First-principles data

crystal  space group  case  observed  functional  remark  surface energy [J/m²]
TaRh2Al  No. 123  (110) face, 8.1 Å thin film  -  PET-OMAD-S (machine-learned potential)  -  2.42
titania-II  No. 60  (120) face  TiO2 (rutile, P42/mnm): mean surface energy = 2.2 J/m² (surface enthalpy)  DFT-r2SCAN  -  1.17
In3GaS4  Pm  (101) surface  -  r2SCAN+rVV10  -  0.65
Ca3SnTe4  R-3m  (01-15) surface  -  r2SCAN+rVV10  -  0.47
lithium ditungstate  No. 2  (011) face  -  DFT-r2SCAN  -  0.38
zirconium molybdate  No. 164  (0001) face, top layer O, then Mo  -  r2SCAN+rVV10  -  0.25
Zr3Ru  No. 121  (112) face  -  DFT-r2SCAN  -  1.75
Mn2GeC  No. 194  (10-10) face  -  DFT-r2SCAN  -  1.35
LaZnGa3  No. 11  (001) face, 17.1 Å thin film  -  PET-OMat-S (machine-learned potential)  -  0.74
Hf2AsP  P63/mmc  (11-20) surface, 9.2 Å film  -  DFT (LDA)  doubtful: it includes the strain energy of another functional's geometry  2.10
RhOs3Te8  No. 148  (01-12) face  -  DFT-r2SCAN  -  1.05
Ba24BeHf5O36  No. 2  (10-1) face  -  DFT-r2SCAN  -  0.65